First-principles data

Calculations on trigonal In4Al2P3Sb3 (P3m1) with DFT (PBEsol) yield a unit cell volume of 337.5 Å³, a number of atoms in the cell of 12 and a volume per atom of 28.12 Å³.
With r2SCAN meta-GGA, we obtain for orthorhombic TiAlB4 (Immm) a unit cell volume (12 atoms) of 101.8 Å³ and a volume per atom of 8.480 Å³.
Calculations on trigonal SrMnSeO6 (P312) with TM yield a unit cell volume (Z = 1) of 113.6 Å³.
With r2SCAN meta-GGA, we obtain for cubic Hf4MoIr3 (Im-3m) a unit cell volume (Z = 2) of 277.6 Å³.
Calculations on rock-salt CaSe with DFT-LDA yield a unit cell volume (Z = 4) of 195.3 Å³.
Calculations on Cs2TiS3 (Cmcm) with r²SCAN+rVV10 yield a unit cell volume of 735.4 Å³ and a number of atoms in the cell of 24.
Calculations on hexagonal WPt5 (P-62m) with EAM (force field) yield a unit cell volume (Z = 1) of 94.13 Å³.
With r2SCAN meta-GGA, we obtain for Zr2ZnIn (I4/mmm) a unit cell volume of 161.6 Å³ and a number of atoms in the cell of 8.
With HSE06 hybrid DFT, we obtain for clinopyroxene CaZnGe2O6 (C2/c) a unit cell volume of 483.4 Å³ and a number of atoms in the cell of 40.
With r2SCAN meta-GGA, we obtain for trigonal SnSi2Ge (P3m1) a unit cell volume of 96.83 Å³ and a number of formula units Z of 1.
Calculations on cubic LiClO4 (P-43m) with DFT (PBE) yield a unit cell volume of 72.06 Å³ and a number of formula units Z of 1.
Calculations on monoclinic AgPtAuO2 (C2/m) with r2SCAN meta-GGA yield a unit cell volume of 2277 Å³ and a number of atoms in the cell of 160.
Calculations on hexagonal CaNi2Al3 (P6/mmm) with r²SCAN+rVV10 yield a unit cell volume (Z = 1) of 95.94 Å³.
With DFT (PBEsol), we obtain for cubic CdRhNiHg (F-43m) a unit cell volume (Z = 4) of 246.9 Å³.
Calculations on NaMnP (P4/nmm) with PET-OMat-S (machine-learned potential) yield a unit cell volume of 100.3 Å³, a number of atoms in the cell of 6 and a volume per atom of 16.72 Å³.
Calculations on orthorhombic Ru3Ir (Pmm2) with r²SCAN+rVV10 yield a unit cell volume (Z = 1) of 54.19 Å³.